Computed values

* ZnNiF5 [No. 14]: DFT-HSE06 maximum absolute site-projected moment within Ni spheres 0.87 μB